Sr2RhO4 [I41/acd] | r²SCAN (remark: without LO-TO splitting) | highest optical phonon frequency at Γ 659 cm^-1
Ca4Ga2Zn [R-3m] | r²SCAN | mean Bader basin volume V_Bader of Ca 16.9 Å3 | mean Bader basin volume V_Bader of Zn 29.8 Å3 | mean Bader basin volume V_Bader of Ga 48.4 Å3
Bi2Hf3Ni4Sb2 [I-42m] | HSE | theoretical bandgap energy 0.52 eV
Ti6TaSn [Amm2] | r²SCAN | NN Ti–Ta separation 2.85 Å | closest Ti–Ti contact distance 2.86 Å | NN Ti–Sn separation 2.89 Å
FeMgSn2 [Cmcm] | r²SCAN | V_zz at the Sn nucleus 13.1 ×10²¹ V/m² | Sn quadrupolar asymmetry parameter η_Q 0.54
chalcopyrite CuS2Tl | r²SCAN (remark: without LO-TO splitting) | highest optical phonon frequency at Γ 290 cm^-1
CdCu2GeSe2Te2 [C2] | HSE06+D3 | formation energy from the elements -0.30 eV/atom
LaNiNpO6 [P-31c] | r2SCAN+U | mean Bader basin volume V_Bader of La 19.4 Å3 | mean Bader basin volume V_Bader of Ni 8.8 Å3 | mean Bader basin volume V_Bader of Np 13.0 Å3 | mean Bader basin volume V_Bader of O 14.6 Å3
ordered Hf0.25Zr0.75 [P6/mmm] | r²SCAN | formation energy from the elements -0.02 eV/atom
CsSi [P-43n] | r²SCAN | energy above the hull (EAH) 0.0 meV atom⁻¹ | atomisation energy per atom 2.84 eV/atom | ρ_calc 3.39 g/cm³
Au2GeS3 [Cmc2_1] | r2SCAN+rVV10 | 44 component of the elastic stiffness tensor in Voigt notation 36.3 GPa | 55 component of the elastic stiffness tensor in Voigt notation 12.3 GPa | 66 component of the elastic stiffness tensor in Voigt notation 6.0 GPa
AuInLa3Mg2Pt2 [Amm2], Mg_In (q = 0) defect, 36-site supercell, all Δμ = 0 relative to the elemental phases | WC (remark: doubtful: it includes the strain energy of another functional's geometry) | defect formation energy 0.32 eV
Ba2Zn3 [R-3m] | r²SCAN | formation energy from the elements -0.12 eV/atom
BiSe2 [C2/m], P_Se defect, most favourable growth environment for this defect, position 4i, (x, y, z) = (0.39, 0, 0.93) | r2SCAN+rVV10 with HSE06 band edges | defect formation energy ΔH_D,q (q = +3, E_F = E_V) 0.48 eV | defect formation energy ΔH_D,q (q = +2, E_F = E_V) 1.42 eV | defect formation energy ΔH_D,q (q = +1, E_F = E_V) 1.59 eV | defect formation energy ΔH_D,q (q = -1, E_F = E_V) 2.00 eV
Al2Cu3Sc [P6_3/mmc] | r²SCAN | n(Sc 3d) per atom summed over filled states 2.0 | mean energy of the filled scandium 3d states measured from the Fermi level -2.04 eV | n(Cu 3d) per atom summed over filled states 9.7 | mean energy of the filled copper 3d states measured from the Fermi level -3.79 eV | n(Al 3p) per atom summed over filled states 2.6 | mean energy of the filled aluminum 3p states measured from the Fermi level -3.60 eV
Ba3LiO6Sb [R-3c] | r²SCAN | unsigned quadrupole coupling constant (QCC) of Ba 64.3 MHz | highest nuclear quadrupole resonance frequency of barium 35.3 MHz | V_zz at the Sb nucleus -0.93 ×10²¹ V/m² | Sb quadrupolar asymmetry parameter η_Q 0.00 | unsigned quadrupole coupling constant (QCC) of Sb 12.2 MHz | highest nuclear quadrupole resonance frequency of antimony 3.65 MHz
CaF6VZn [P312] | MACE-MPA-0+D3(BJ) (machine-learned potential) | lowest ω_opt(Γ) (< 0 if imaginary) 112.2 cm^-1
Al3Ru2 [I4/mmm] | HSE | theoretical bandgap energy 0.00 eV
Si2SeS3 [Cm] | r²SCAN | E_g (r2SCAN, no SOC) 2.82 eV
C2FSc4 [R-3m] | BEEF-vdW | density of electronic states g(E) within roughly 0.2 eV on either side of the Fermi level 0.641 states/eV per atom
P-4m2 AlInAs2(001) [zincblende (100)]/P-3m1 MgBe2N2(10-11) interface | r2SCAN+rVV10 | ideal work of separation 0.587 J/m² | shortest nearest-neighbor distance across the interface 2.44 Å | dipole-induced potential shift at the interface 0.940 eV
Pt3RuSr8 [Pm-3m] | HISS | theoretical bandgap energy 0.00 eV
Mn3Pd5 [Cmmm], (001) surface, ending in Mn2Pd2 over MnPd3 | r²SCAN | WF 4.39 eV
Ba2NiO6Te [Fm-3m] | HSE | theoretical E_g^dir 3.35 eV | theoretical energy gap including spin-orbit interaction 3.35 eV
Nb3Ti5 [P4/mmm] | GGA-PBEsol | density of electronic states g(E) within roughly 0.2 eV on either side of the Fermi level 1.760 states/eV per atom | Hill shear modulus 21.99 GPa | E_Hill 62.56 GPa | single-crystal elastic constant C11 168.3 GPa | single-crystal elastic constant C12 113.3 GPa | single-crystal elastic constant C13 120.0 GPa
RuSc2Zr [Imm2] | r²SCAN (remark: metallic, and in good metals electrons carry most of the heat) | bulk modulus divided by modulus of rigidity 1.69 | P-wave velocity V_P 5.36 km s⁻¹ | shear wave velocity 3.08 km s⁻¹ | mean acoustic wave velocity 3.42 km s⁻¹ | Debye temp. 373 K | minimum lattice thermal conductivity 0.86 W/m·K
Ni7Pd2 [P-62m] | LDA | density of electronic states g(E) within roughly 0.2 eV on either side of the Fermi level 1.954 states/eV per atom | spin polarization near the Fermi level -76.55 % | largest on-site spin moment 0.697 μ_B
Sc2Rh3Ge [R-3m] | r²SCAN | basal-plane ρ_e-ph at room temperature 87.43 μΩ·cm | 300 K lattice-scattering resistivity along c 24.47 μΩ·cm | electron-phonon coupling constant λ 0.842 | electron mean free path λ (300 K) 2.922 nm
Ga8Ho2Pt [P4/mmm], (112) surface plane | r²SCAN | specific surface energy 0.93 J/m²
Ti2MnNiSi2 [P21/m], double counting: fixed, bands: pbesol, kelvin: 600 | PBEsol+DMFT at 600 K with a fixed double counting, paramagnetic | DMFT gap in the paramagnetic phase 0.0 eV | DMFT quasiparticle mass enhancement m*/m_b 2.35 | DMFT-calculated electronic heat capacity coefficient per f.u. 31.6 mJ/(mol K²) | long-time local moment from DMFT 1.48 μ_B | DMFT local moment μ_loc (instantaneous) 2.42 μ_B
As2CaGa2Si2 [R-3m] | a fit to the RPA's screening (on r2SCAN's bands) | screening parameter μ 1.21 Å⁻¹
Br4Li2Ni [Cmmm] | r2SCAN+U | net magnetic moment μ 0.00 μB per atom